Calculated properties

Bi2ZnO5 in Pbca by r2SCAN → electron density-of-states effective mass 0.41 m₀, effective density of states in the conduction band at 300 K 6.5e+18 per cm³, CB1–CB2 separation 0.30 eV, valence-band hole effective mass 6.2 m₀, hole density-of-states effective mass 6.3 m₀, effective density of states in the valence band at 300 K 3.9e+20 per cm³
GaHo3S6 in Cmc2_1, no. 36 by r2SCAN → electron density-of-states effective mass 2.4 m₀, effective density of states in the conduction band at 300 K 9.2e+19 per cm³, CB1–CB2 separation 0.00 eV, valence-band hole effective mass 0.78 m₀, hole density-of-states effective mass 1.6 m₀, effective density of states in the valence band at 300 K 5.2e+19 per cm³
GdN3W in P2_1/m, no. 11 by r2SCAN → electron density-of-states effective mass 1.0 m₀, effective density of states in the conduction band at 300 K 2.7e+19 per cm³, energy offset of the next same-spin conduction band 0.49 eV, valence-band hole effective mass 1.1 m₀, hole density-of-states effective mass 2.9 m₀, effective density of states in the valence band at 300 K 1.2e+20 per cm³
Cu2PaRb2Te4 in C2/m, no. 12 by r2SCAN+rVV10 → electron density-of-states effective mass 1.3 m₀, effective density of states in the conduction band at 300 K 3.9e+19 per cm³, energy offset of the next same-spin conduction band 0.29 eV, hole density-of-states effective mass 20 m₀, effective density of states in the valence band at 300 K 2.3e+21 per cm³, energy separation to the next valence band of the same spin 0.20 eV
PbO-type iron(II) selenide by r2SCAN+rVV10 → electron density-of-states effective mass 5.8 m₀, effective density of states in the conduction band at 300 K 3.5e+20 per cm³, energy offset of the next same-spin conduction band 0.02 eV, valence-band hole effective mass 1.9 m₀, hole density-of-states effective mass 3.5 m₀, effective density of states in the valence band at 300 K 1.7e+20 per cm³
Mo2Se3S in P3m1 by r2SCAN+rVV10 → electron density-of-states effective mass 2.3 m₀, effective density of states in the conduction band at 300 K 8.6e+19 per cm³, CB1–CB2 separation 0.45 eV, valence-band hole effective mass 0.96 m₀, hole density-of-states effective mass 0.96 m₀, effective density of states in the valence band at 300 K 2.4e+19 per cm³
CaCu2O6Sr3 in Cm, no. 8 by r2SCAN → electron density-of-states effective mass 5.3 m₀, effective density of states in the conduction band at 300 K 3e+20 per cm³, energy offset of the next same-spin conduction band 0.11 eV, valence-band hole effective mass 0.82 m₀, hole density-of-states effective mass 4.6 m₀, effective density of states in the valence band at 300 K 2.5e+20 per cm³
NiScF6 in R-3 by r2SCAN+U → electron density-of-states effective mass 12 m₀, effective density of states in the conduction band at 300 K 1e+21 per cm³, energy offset of the next same-spin conduction band 1.50 eV, valence-band hole effective mass 5.0 m₀, hole density-of-states effective mass 9.2 m₀, effective density of states in the valence band at 300 K 7.1e+20 per cm³
KLiFeBr5 in C2/c by r2SCAN+U+rVV10 → electron density-of-states effective mass 22 m₀, effective density of states in the conduction band at 300 K 2.6e+21 per cm³, energy offset of the next same-spin conduction band 0.00 eV, valence-band hole effective mass 5.0 m₀, hole density-of-states effective mass 4.6 m₀, effective density of states in the valence band at 300 K 2.5e+20 per cm³
F6PdRu in P-31c, no. 163 by r2SCAN → electron density-of-states effective mass 10 m₀, effective density of states in the conduction band at 300 K 8.1e+20 per cm³, energy offset of the next same-spin conduction band 0.00 eV, valence-band hole effective mass 5.0 m₀, hole density-of-states effective mass 8.7 m₀, effective density of states in the valence band at 300 K 6.4e+20 per cm³
Na2Sc2Se6Ti in C2/m, no. 12 by r2SCAN → electron density-of-states effective mass 3.3 m₀, effective density of states in the conduction band at 300 K 1.5e+20 per cm³, CB1–CB2 separation 0.05 eV, valence-band hole effective mass 0.46 m₀, hole density-of-states effective mass 1.1 m₀, effective density of states in the valence band at 300 K 2.8e+19 per cm³
Ba2CdSe3 in Pnma, no. 62 by r2SCAN+rVV10 → electron density-of-states effective mass 0.28 m₀, effective density of states in the conduction band at 300 K 3.7e+18 per cm³, CB1–CB2 separation 0.06 eV, valence-band hole effective mass 1.2 m₀, hole density-of-states effective mass 1.4 m₀, effective density of states in the valence band at 300 K 4.3e+19 per cm³
Na3PSSe3 in R3c, no. 161 by r2SCAN → electron density-of-states effective mass 0.60 m₀, effective density of states in the conduction band at 300 K 1.2e+19 per cm³, CB1–CB2 separation 0.95 eV, valence-band hole effective mass 0.90 m₀, hole density-of-states effective mass 0.98 m₀, effective density of states in the valence band at 300 K 2.4e+19 per cm³
lanthanum dititanate in Cmc2_1, no. 36 by r2SCAN → electron density-of-states effective mass 2.2 m₀, effective density of states in the conduction band at 300 K 8.2e+19 per cm³, CB1–CB2 separation 0.03 eV, valence-band hole effective mass 4.6 m₀, hole density-of-states effective mass 8.9 m₀, effective density of states in the valence band at 300 K 6.7e+20 per cm³
CsHg2PuBr8 in P-1 by r2SCAN+rVV10 → electron density-of-states effective mass 5.3 m₀, effective density of states in the conduction band at 300 K 3e+20 per cm³, energy offset of the next same-spin conduction band 0.02 eV, absolute energy difference between the majority- and minority-spin conduction band edges 0.13 eV, hole density-of-states effective mass 18 m₀, effective density of states in the valence band at 300 K 1.9e+21 per cm³
Ag3LiMn2O6 in C2/m, no. 12 by r2SCAN+U → electron density-of-states effective mass 1.3 m₀, effective density of states in the conduction band at 300 K 3.6e+19 per cm³, energy offset of the next same-spin conduction band 0.63 eV, valence-band hole effective mass 1.2 m₀, hole density-of-states effective mass 4.2 m₀, effective density of states in the valence band at 300 K 2.1e+20 per cm³